Ca3AlSb3 (space group Pnma), (100) slab, Sb termination above Ca | r2SCAN+rVV10 | surface energy: 0.59 J/m²
PbFCl-type gadolinium oxychloride, (100) slab, 3.9 Å slab | DFT-PBEsol | surface energy: 0.46 J/m²
Ir32PdIn15B32 (space group C2/m), (11-1) slab | DFT-r2SCAN | surface energy: 1.51 J/m²
LiMg4Cd2Ga (space group I4/mcm), (001) surface | DFT-r2SCAN | surface energy: 0.67 J/m²
LiCuTe (space group F-43m), (331) surface | r2SCAN+rVV10 | surface energy: 0.41 J/m²
Sc8As4S3 (space group C2/m), (010) slab | DFT-r2SCAN | surface energy: 0.69 J/m²
beta-nickel diarsenide, (100) slab, 4.7 Å slab | PET-OMat-S (machine-learned potential) | surface energy: 1.21 J/m²
Ti3Mo3Ge2Si (space group P-62m), (10-10) surface, 12.0 Å film | DFT (LDA) (remark: doubtful: it includes the strain energy of another functional's geometry) | surface energy: 2.38 J/m²
La3AlO (space group Pm-3m), (111) surface, ending in half a plane of O over La3Al | r2SCAN+rVV10 | surface energy: 1.22 J/m²
SrZnV2O7 (space group P21/c), (10-2) slab, O termination above O and O | DFT-r2SCAN | surface energy: 0.59 J/m²
TaRu5Si4 (space group P4/mmm), (101) slab, 5.7 Å slab | DFT-PBEsol | surface energy: 2.87 J/m²
YTaN2O (space group Pmc21), (010) slab, 6.1 Å slab | r2SCAN+D3(BJ) (remark: doubtful: it includes the strain energy of another functional's geometry) | surface energy: 1.04 J/m²
Y8CoAl7W8O48 (space group P1), (100) slab, spin-restricted | r2SCAN+rVV10 | surface energy: 1.53 J/m²
coesite (silica) (space group C2/c), (13-1) slab | DFT-r2SCAN | surface energy: 2.09 J/m² [experiment: SiO2 (phase not stated): mean surface energy = 0.307 J/m² (silica)]
BaYPt2P2 (space group P-3m1), (11-20) slab, 4.1 Å slab | HSE12s (remark: doubtful: it includes the strain energy of another functional's geometry) | surface energy: 1.10 J/m²
CaMg2Sb2 (space group P-3m1), (10-11) surface, ending in Mg over Sb | r2SCAN+rVV10 | surface energy: 0.57 J/m²
Co5Al6 (space group Immm), (001) slab, Co termination above CoAl2 | DFT-r2SCAN | surface energy: 2.21 J/m²
Ca2Zr3O8 (space group C2/m), (31-1) slab | DFT-r2SCAN | surface energy: 0.91 J/m²
FeCoSi (space group Pnma), (201) slab | DFT-r2SCAN (remark: perhaps lowered by a distortion) | surface energy: 1.89 J/m²
Rh2CoGa (space group Fm-3m), (211) surface | DFT-r2SCAN | surface energy: 2.10 J/m²
Ba2Pb (space group Pnma), (001) slab, 15.9 Å slab | PET-OMat-S (machine-learned potential) | surface energy: 0.51 J/m²
Fe6CoSi (space group P4/mmm), (312) surface | DFT-r2SCAN | surface energy: 2.57 J/m²
In3GaO6 (space group R-3), (10-11) slab, half a layer of Ga termination above O | DFT-r2SCAN | surface energy: 1.91 J/m²
Zn7PtTa16O48 (space group C2/m), (100) slab | DFT-r2SCAN | surface energy: 1.18 J/m²